Calculations on a stack of two RhBr3 monolayers with r²SCAN+rVV10 (remark: this method failed a lab check: normal stiffness) yield a normal stiffness Kn of 48.8 GPa/nm.

Calculations on a stack of two TaMoS4 monolayers with r²SCAN+rVV10 yield a normal stiffness Kn of 82.7 GPa/nm, a tangential stiffness of 23.0 GPa/nm and a vertical gap between the layers' outermost atomic centres of 2.98 Å.